We ran HSE06 on alpha-Al2O3 (R-3c) and found that its Debye temperature is 1037 K. When it is measured, the Debye temperature is 1030 K (corundum, from elastic constants, from room-temperature mean sound velocity).